Simulation summary

Calculations on C₁₅H₁₂CdN₄O₄ [P-1] with r2SCAN+rVV10 shifted to the HSE06 gap yield a RI at 589 nm (vibration direction 20° from a) of 1.70, a n (λ = 589 nm, E at 32° to b) of 1.82 and an index of refraction at 589 nm for light polarized 60° from the c-axis of 1.88.

Calculations on yttrium ferroborate (YFe₃(BO₃)₄) [P3₁21] with r2SCAN+U shifted to the HSE06 gap yield a n_o(589 nm) of 2.01 and a refractive index along the c axis at 589 nm of 1.92.

Calculations on Na2CaPuBr8 [P2/m] with r2SCAN+rVV10 shifted to the HSE06 gap yield a RI at 589 nm (vibration direction 34° from a) of 1.82, a b-axis refractive index at 589 nm of 1.88 and an index of refraction at 589 nm for light polarized 36° from the c-axis of 2.12.

Calculations on BeAl₂S₄ (beryllium aluminum sulfide) [I-42m] with r2SCAN shifted to the HSE06 gap yield a n_o(589 nm) of 2.23 and a refractive index along the c axis at 589 nm of 2.25.